{"compound": "GaSmRbH7", "space_group": "P-1", "method": "r2SCAN", "unit-cell volume (80 atoms) [Å³]": 1049}
{"compound": "TlLiGe", "space_group": "F-43m", "method": "vdW-DF-cx", "unit cell volume [Å³]": 275.7, "number of formula units Z": 4, "volume per atom [Å³]": 22.97}
{"compound": "TaRbTeO6", "space_group": "P4122", "method": "HSE06", "conventional cell volume (36 atoms) [Å³]": 542.2}
{"compound": "Al2In2N3Sb", "space_group": "Pm", "method": "SOGGA11", "volume of the conventional unit cell [Å³]": 133.6, "number of atoms in the cell": 8}
{"compound": "V2WSr3O9", "space_group": "P63/mmc", "method": "PBE+U", "cell volume (Z = 2) [Å³]": 396.9}
{"compound": "Zr3O4", "space_group": "I-4m2", "method": "r2SCAN", "unit cell volume [Å³]": 171.4, "number of atoms in the cell": 14}
{"compound": "α-cesium lead trichloride", "method": "PBE+D3", "cell volume V [Å³]": 182.3, "number of formula units Z": 1}
{"compound": "ZrHfCN", "space_group": "I-4m2", "method": "PBEsol", "cell volume V [Å³]": 192.6, "number of formula units Z": 4}
{"compound": "GaNiPdTi", "space_group": "F-43m", "method": "r²SCAN+rVV10", "unit cell volume (Z = 4) [Å³]": 217.9}
{"compound": "Al3Co3Ti2", "space_group": "P4mm", "method": "GAM", "cell volume V [Å³]": 105.5, "number of atoms in the cell": 8, "volume per atom [Å³]": 13.19}
{"compound": "Ti2ON2", "space_group": "Ibca", "method": "r²SCANh", "unit-cell volume [Å³]": 828.8, "number of formula units Z": 16}
{"compound": "SnSe (tin(II) selenide)", "space_group": "P-3m1", "method": "r²SCAN+rVV10", "unit-cell volume (Z = 2) [Å³]": 121.3}
{"compound": "Rh4O3", "space_group": "P-4m2", "method": "r2SCAN", "volume of the conventional unit cell (7 atoms) [Å³]": 82.18}
{"compound": "ZnKP", "space_group": "P-6m2", "method": "r2SCAN", "volume of the unit cell (3 atoms) [Å³]": 72.78, "volume per atom [Å³]": 24.26}
{"compound": "InCu2Ag2", "space_group": "R-3m", "method": "PBEsol", "cell volume V (hexagonal axes) [Å³]": 239.9, "number of formula units Z": 3}
{"compound": "Ti16Fe12ZnCa3O48", "space_group": "Cm", "method": "r²SCAN+U", "cell volume V (Z = 2) [Å³]": 1677}